Simulation summary

Crystal  Symmetry  Theory  Cell volume (Z = 4) [Å³]  Volume per atom [Å³]
orthorhombic LiSn2O3(OH)3  Pnma, no. 62  r2SCAN+rVV10  448.8  9.350